First-principles data

DFT (PBEsol) gives InGa5Bi6 in P3m1 a softest optical mode frequency at q = 0 (negative if unstable) of 17.69 cm^-1.
r2SCAN meta-GGA predicts that Cs1 Sb4 Ta12 W14 in P4/mmm has a calculated bandgap of 0.00 eV.
r2SCAN meta-GGA gives La2PdCuGe2 in P-6m2 (at 1.5 GPa) an electronic density of states near the Fermi level (within about 0.2 eV) of 0.510 states/eV per atom.
MACE-MPA-0 (machine-learned potential) predicts that As1 Cd1 P1 Sn1 in R3m (remark: without LO-TO splitting) has a highest-frequency Γ mode without LO–TO splitting of 307 cm^-1.
r2SCAN meta-GGA predicts that C3 Ge3 Sc4 V2 in C2/c has a plasma energy of 2.41 eV, a v_F,rms of 2.68 ×10⁵ m/s, a ρλ of 24.1 ×10⁻¹⁶ Ω m², a plasma frequency along the direction where it is lowest of 1.50 eV, a maximum Drude plasma frequency of 2.93 eV and a resistivity–mean free path product along the best axis of 16.7 ×10⁻¹⁶ Ω m².
r2SCAN meta-GGA predicts that Bi1 Cu1 F2 S1 in Cmcm has an energy above hull (E_hull) of 72 meV/atom, an atomisation energy per atom of 3.64 eV atom⁻¹, a calculated density of 6.43 g/cm^3 and an energy of formation including the spin-orbit interaction of -1.368 eV atom⁻¹.
r2SCAN meta-GGA gives Ca1 Nb1 O4 in P1̄ a % change in a per 1% change in cell volume of 0.21, a Δb/b (%) per 1% ΔV/V of 0.41 and a percentage lattice strain Δc/c at 1% volume dilatation of -0.01.
r²SCAN+rVV10 predicts that Cs2LiAlBr6 in Fm-3m has an average Bader charge of Cs of 0.85 e, an average Bader charge of Li of 0.92 e, an average Bader charge of Al of 2.36 e and an average Bader charge of Br of -0.83 e.